First-principles data

Within optB88-vdW, Sr6Bi3IBr2 [C2/m] is found to have a mean atomic volume of 39.7 A^3/atom. Pt3ZrTeSe7 [P3m1] (at 0.5 GPa) was studied in r²SCAN+D3(BJ), where its mean atomic volume equals 22.4 A^3/atom. intermetallic CaGaSn [P3m1] was studied in r2SCAN meta-GGA, where its mean atomic volume equals 26.1 A^3/atom. strontium palladium antimonide (Sr3Pd7Sb2) [P2/m] was studied in r2SCAN meta-GGA, where its mean atomic volume equals 22.6 A^3/atom.